Calculated properties

According to PBEsol+U, NiSiO3 (R-3) (remark: other calculations of this phase find no net moment) has a magnetic moment of 2.0 μB per formula unit.

According to r2SCAN, PaO<sub>2</sub>F (Fm-3m) has a magnetic moment of 0.00 μB per formula unit.

According to PW91, Mn<sub>7</sub>PtPd<sub>6</sub> (P4/mmm) (remark: another spin order may be lower) has a magnetic moment of 30.94 μB per formula unit.

According to r2SCAN, KRh<sub>3</sub>PbS<sub>2</sub> (R-3m) has a magnetic moment of 0.00 μB per formula unit.